Simulation summary

With HSE06, we obtain for CaPb2Cl6 in P-62m a theoretical E_gap of 3.88 eV.
With r²SCAN, we obtain for ZrNbRe2 in Fm-3m a crystallographic density Dx of 13.63 g/cm3, a cohesive energy of 7.11 eV per atom and a DOS at the Fermi level of 0.60 per eV per atom.
Calculations on Ba2PbTi3O9 in P3m1 with PBE yield an electron effective mass m* of 1.95 m0.
Calculations on Rb3W in Fm-3m with PW91 yield an E_f of 1.89 eV per atom.
With r²SCAN, we obtain for Yb2GaGe2 in P4/mbm a crystallographic density Dx of 8.81 g/cm3, an E_hull (compound itself excluded from the hull) of 44 meV atom⁻¹, a cohesive energy of 3.62 eV per atom and a DOS at the Fermi level of 0.80 per eV per atom.
With PBEsol, we obtain for Ca2ZnAs2 in I4/mmm (remark: without LO-TO splitting) a maximum zone-center phonon frequency (no LO-TO splitting) of 331 cm^-1.
Calculations on the BaInGeH (10-12) surface in P-3m1 with r2SCAN+rVV10 yield a surface energy of 0.74 J m-2.
With r2SCAN+rVV10, we obtain for Zr2I3Br in Pmn21 a theoretical E_gap of 0.41 eV.